First-principles data

Task: estimate the r2SCAN meta-GGA result for GaAu6Cu5 in Immm.
Answer: real dielectric function ε_1(633 nm) -12 and dielectric loss factor ε″ at 633 nm wavelength 5.3

Q: What does r2SCAN meta-GGA give for Zn2Au2MgCa in P-3m1?
A: The real dielectric function ε_1(633 nm) is -12 and the dielectric loss factor ε″ at 633 nm wavelength is 12.

Task: estimate the r2SCAN meta-GGA result for RhZrMg2 in I4/mmm.
Answer: real dielectric function ε_1(633 nm) -3.1 and dielectric loss factor ε″ at 633 nm wavelength 17

Task: estimate the r2SCAN meta-GGA result for Al4GaCu3Y2 in P-4m2.
Answer: real dielectric function ε_1(633 nm) 2.2 and dielectric loss factor ε″ at 633 nm wavelength 14

Q: What does r2SCAN meta-GGA give for TaMnRuGa in F-43m?
A: The real dielectric function ε_1(633 nm) is 10 and the dielectric loss factor ε″ at 633 nm wavelength is 21.

Task: estimate the r2SCAN+rVV10 result for Bi4Ti3Sr in Fmmm.
Answer: real dielectric function ε_1(633 nm) -0.08 and dielectric loss factor ε″ at 633 nm wavelength 20

Q: What does r2SCAN meta-GGA give for Ag6Ca12Sr in Im-3?
A: The real dielectric function ε_1(633 nm) is -9.7 and the dielectric loss factor ε″ at 633 nm wavelength is 5.7.

Task: estimate the r2SCAN meta-GGA result for Zn3V2 in I4/mmm.
Answer: real dielectric function ε_1(633 nm) 14 and dielectric loss factor ε″ at 633 nm wavelength 26